Simulation summary

With r²SCAN, we obtain for potassium uranium osmium oxide (K$_2$UOs$_3$O$_{12}$) [C2] a net magnetization of 0.00 μ_B/atom.
With r2SCAN+rVV10, we obtain for actinium silver cadmium antimonide (AcAgCdSb$_2$) [P3m1] a ΔE$_f$ of -0.64 eV atom⁻¹.
Experiment gives the interface of SiO2 with ZnS a valence band offset of 2.8 eV (ZnS's edge is the higher, (111) face). With r2SCAN+rVV10 with HSE06 band edges, we obtain for ZnS(110) (F-43m)/SiO$_2$(10-10) (P3$_2$21) a valence-band edge of ZnS above that of SiO$_2$ of 2.48 eV and a conduction-band edge of ZnS above that of SiO$_2$ of -1.99 eV.
With PBEsol, we obtain for CaPdPtGe2 [I-4m2] a lowest zone-center optical phonon frequency (negative if imaginary) of 63.09 cm⁻¹.
With r²SCAN, we obtain for Pa4CmO10 [R-3m] an average volume per atom of 13.6 A^3/atom.
With HSE06, we obtain for rubidium manganese chromium selenide (RbMnCrSe$_3$) [P2$_1$/m] a calculated E$_g$ (direct) of 1.94 eV.
With r²SCAN, we obtain for intermetallic LaAu$_3$Al$_4$ [P4/mmm] a worst-axis ρ$_{0λ}$ of 26.2 ×10⁻¹⁶ Ω m².
Calculations on calcium mercury osmium oxide (Ca$_2$HgOsO$_6$) [R3] with r²SCAN yield a hole effective mass in the ab plane of 7.0 mₑ and a hole eff. mass (c direction) of 12 mₑ.
With r²SCAN, we obtain for GdLu2H3O3 [Pnma] a net magnetization of 0.00 μ_B/atom.
With r2SCAN with HSE06 band edges, we obtain for the point defect Zn$_{Sn}$ in wurtzstannite Cu$_2$ZnSnS$_4$ (growth conditions most conducive to defect formation) a midgap formation energy of 1.41 eV.
Calculations on the point defect P$_{Si}$ in non-crystalline Si$_2$N$_2$O (mean across sites) with r²SCAN (remark: the same calculation in HSE06 failed its lab check in oxides; a learned potential made the glass) yield a transition level ε(+/0) measured from the VBM of 2.55 eV, a transition level ε(0/−) measured from the VBM of 2.16 eV and a transition level ε(+/−) measured from the VBM of 2.36 eV.
Calculations on LiGdTe2 [R-3m] with r2SCAN+rVV10 yield a ΔE$_f$ of -1.50 eV atom⁻¹.
With r²SCAN, we obtain for SbB$_3$O$_6$ [C2] (at T = 300 K) a median group velocity v$_g$ of the heat carriers in the direction of maximum thermal conductivity of 3.5 km/s.
Calculations on intermetallic CoCu$_4$Ag$_4$ [I4/mmm] with PET-OMat-S (machine-learned potential) (remark: not the ground state) yield a lowest zone-center optical phonon frequency (negative if imaginary) of 77.54 cm⁻¹.
Calculations on NiAs(10-10) (P6$_3$/mmc) grown on BiGaO$_3$(100) (Pcca), lattice match 2 with r2SCAN+rVV10 (remark: this method failed a lab check: work of separation) yield an interface separation energy of 0.551 J m⁻².
Calculations on AgAlO$_2$(10-10) (P6$_3$/mmc) grown on BaMgF$_4$(010) (Cmc2$_1$) with r2SCAN+rVV10 yield an interface separation energy of 0.65 J m⁻², a d$_{min}$ (film–substrate) of 2.21 Å and an interfacial dipole of 1.03 eV.
Calculations on yttrium platinum oxide (Y$_5$Pt$_2$O$_{12}$) [C2/m] with r²SCAN yield a worst-axis ρ$_{0λ}$ of 357 ×10⁻¹⁶ Ω m² and a spin polarization of the current of -99 %.
With r²SCAN, we obtain for niobium rhodium telluride (Nb$_2$RhTe$_4$) [C2/m] a bulk elastic modulus of 84 GPa.
Calculations on an Ir(001) coating on ZnAl$_2$O$_4$(001) with r2SCAN+rVV10 (remark: this method failed a lab check: a work of adhesion's change between two substrates) yield a work of interfacial separation per unit area of 1.40 J m⁻², a work of adhesion W$_{ad}$ (at most 2γ_metal) of 1.40 J m⁻² and a wetting angle of 127 degrees.
Calculations on radium strontium bromide (RaSrBr$_4$) [R-3m] with r2SCAN+rVV10 yield a distance to the convex hull of 36 meV/atom, an E$_{coh}$ per atom of 4.03 eV atom⁻¹, a mass density of 4.79 g/cm³ and a formation energy E$_f$ calculated with spin–orbit coupling (SOC) of -2.430 eV atom⁻¹.
With r²SCAN, we obtain for Ba$_2$LaTc$_2$O$_6$N [I4/mmm] a ΔE$_f$ of -2.34 eV atom⁻¹.
Calculations on titanium zinc silicide (Ti$_4$ZnSi$_7$) [I-4m2] with r²SCAN yield an average Bader charge of Ti of 1.27 e, an average Bader charge of Zn of -0.13 e and an average Bader charge of Si of -0.70 e.
Calculations on UPAs [P4/nmm] with r²SCAN yield an electronic DOS in a window of about ±0.2 eV centered on the Fermi energy of 0.901 states/eV per atom, a spin polarisation near the Fermi level of 61.07 % and a largest single-site spin moment (m$_{max}$) of 1.580 Bohr magnetons.
Calculations on Ga$_2$Te$_2$Se [Cc] with r2SCAN+rVV10 yield a maximum phonon frequency of 259 cm⁻¹, a highest zone-center longitudinal optical phonon frequency of 258 cm⁻¹, a mean phonon frequency of 136 cm⁻¹, a T$_D$ derived from the average phonon frequency of 261 K, a max. phononic bandgap width of 10 cm⁻¹ and a zero-point energy of 25.3 meV/atom.